DFT results

gallium orthotantalate (I4_1md) by r2SCAN meta-GGA (remark: signs depend on the cell's orientation) => piezoelectric coefficient e15 -0.41 C m⁻², piezoelectric coefficient e31 -0.24 C m⁻², piezoelectric coefficient e33 -0.91 C m⁻²
KLiSO4 (P63) by r2SCAN meta-GGA (remark: signs depend on the cell's orientation) => piezoelectric coefficient e14 -0.02 C m⁻², piezoelectric coefficient e15 0.10 C m⁻², piezoelectric coefficient e31 0.12 C m⁻², piezoelectric coefficient e33 -0.21 C m⁻²
KNdGeS4 (P2_1) by r²SCAN+rVV10 and r²SCAN (remark: signs depend on the cell's orientation) => piezoelectric coefficient e14 -0.01 C m⁻², piezoelectric coefficient e16 -0.05 C m⁻², piezoelectric coefficient e21 0.15 C m⁻², piezoelectric coefficient e22 0.49 C m⁻², piezoelectric coefficient e23 -0.10 C m⁻², piezoelectric coefficient e25 -0.01 C m⁻²
NiFeO3 (R3) by r²SCAN+U and HSE06 (remark: signs depend on the cell's orientation) => piezoelectric coefficient e11 -0.40 C m⁻², piezoelectric coefficient e14 -0.10 C m⁻², piezoelectric coefficient e15 -0.02 C m⁻², piezoelectric coefficient e22 0.04 C m⁻², piezoelectric coefficient e31 0.13 C m⁻², piezoelectric coefficient e33 -0.39 C m⁻²
ZnMo2O7 (P21) by r2SCAN meta-GGA (remark: signs depend on the cell's orientation) => piezoelectric coefficient e34 0.02 C m⁻², piezoelectric coefficient e36 0.04 C m⁻²
zinc(II) sulfide (P3m1) by r2SCAN meta-GGA (remark: signs depend on the cell's orientation) => piezoelectric coefficient e15 -0.08 C m⁻², piezoelectric coefficient e22 -0.08 C m⁻², piezoelectric coefficient e31 -0.08 C m⁻², piezoelectric coefficient e33 0.16 C m⁻²
YScSi2O7 (C2) by r2SCAN meta-GGA (remark: signs depend on the cell's orientation) => piezoelectric coefficient e14 -0.33 C m⁻², piezoelectric coefficient e16 -0.21 C m⁻², piezoelectric coefficient e21 0.08 C m⁻², piezoelectric coefficient e22 0.33 C m⁻², piezoelectric coefficient e23 0.38 C m⁻², piezoelectric coefficient e25 -0.14 C m⁻²
Bi4MgO8 (P1) by r2SCAN meta-GGA (remark: signs depend on the cell's orientation) => piezoelectric coefficient e31 0.09 C m⁻², piezoelectric coefficient e32 0.63 C m⁻², piezoelectric coefficient e33 1.09 C m⁻², piezoelectric coefficient e34 0.56 C m⁻², piezoelectric coefficient e35 -0.63 C m⁻², piezoelectric coefficient e36 -0.56 C m⁻²